At the HSE level, Ca7Sn3O2 (space group Cmmm) shows a calculated E_gap with SO coupling of 0.00 eV.

At the r²SCAN level, TiIr2Pd (space group P4/mmm) shows a calculated E_gap with SO coupling of 0.00 eV.

At the HSE level, Ba16HgPt7O24 (space group Amm2) shows a calculated E_gap with SO coupling of 1.39 eV, a D_calc of 8.09 g/cc and an energy relative to competing phases of 14 meV atom⁻¹.

At the HSE level, NbPd2Te3 (space group P21/m, #11) shows a calculated E_gap with SO coupling of 0.00 eV.

According to HSE, a random alloy of CuIn0.733Sc0.267O2 (space group R-3m) has a calculated E_gap with SO coupling of 2.18 eV and a calculated E_g bowing factor of 0.71 eV.

According to r²SCAN, Nb3SbV8 (space group P3m1, #156) has a calculated E_gap with SO coupling of 0.00 eV.

At the r2SCAN+rVV10 level, CrPo2 (space group Pnnm, #58) shows a calculated E_gap with SO coupling of 0.00 eV.

At the r²SCAN level, Pd4Sb3Sn (space group Imm2, #44) shows a calculated E_gap with SO coupling of 0.00 eV.

At the r²SCAN level, Pt4Si3SnSr2 (space group P-4m2, #115) shows a calculated E_gap with SO coupling of 0.00 eV.

According to r2SCAN+rVV10, Sb3SrZn3 (space group P63/m, #176) has a calculated E_gap with SO coupling of 0.00 eV.

According to r²SCAN, Au10LaSr (space group Pmmm, #47) has a calculated E_gap with SO coupling of 0.00 eV.

According to r²SCAN, BiPtSb (space group P213, #198) has a calculated E_gap with SO coupling of 0.00 eV.

At the HSE level, a substitutionally disordered alloy of AlGaP (Al fraction 0.892) (space group F-43m, #216) shows a calculated E_gap with SO coupling of 2.26 eV and a calculated E_g bowing factor of 0.07 eV.

According to r²SCAN, CrIr4Ti5 (space group P4/mmm, #123) has a calculated E_gap with SO coupling of 0.00 eV.

According to r²SCAN, Ba2FeIr3O12 (space group R-3m) has a calculated E_gap with SO coupling of 0.00 eV.

At the r²SCAN level, Sc4CuC2Bi (space group P-6m2) shows a calculated E_gap with SO coupling of 0.00 eV.

According to HSE, a substitutionally disordered alloy of CuGa(Te0.375S0.625)2 (space group I-42d, #122) has a calculated E_gap with SO coupling of 1.44 eV.

At the HSE level, a substitutionally disordered alloy of Zr0.75Sn0.25O2 (space group P21/c, #14) shows a calculated E_gap with SO coupling of 5.00 eV.

According to HSE, Hf5Te8 (space group C2/m, #12) has a calculated E_gap with SO coupling of 0.00 eV.

At the HSE level, a substitutionally disordered alloy of LaY0.25In0.75O3 (space group Pnma, #62) shows a calculated E_gap with SO coupling of 4.78 eV and a calculated E_g bowing factor of 0.32 eV.

At the HSE level, a substitutionally disordered alloy of Sr0.3Ba2.7V2O8 (space group R-3m, #166) shows a calculated E_gap with SO coupling of 5.36 eV, a calculated smallest valence-to-conduction band separation at the same k-point of 5.60 eV and a calculated E_g bowing factor of 0.06 eV.